formula; space group; case; method; computed lowest direct band-gap energy E_dir [eV]
K₄Cu₄SeS₃; Imm2; biaxial ε_∥ = +2.4%, (010) plane; DD-RSH-CAM; 2.088
ZnAlAsS; R3m; biaxial ε_∥ = +2%, (101̄0) plane; MGGAC; 2.241